{"formula": "Pb4SnSe3Te2", "sg": "R-3m", "xc": "PBE0", "unit cell volume (hexagonal axes, Z = 3) [Å³]": 928.7}
{"formula": "BaO3", "sg": "No. 41", "xc": "HSE06", "unit cell volume [Å³]": 272.0, "number of atoms in the cell": 16}
{"formula": "Ru3NaKAs3", "sg": "No. 99", "xc": "r2SCAN+rVV10", "unit cell volume (Z = 2) [Å³]": 322.4}
{"formula": "K4BeAs2", "sg": "R-3m", "xc": "HSE06", "unit cell volume (hexagonal axes, 21 atoms) [Å³]": 724.3, "volume per atom [Å³]": 34.49}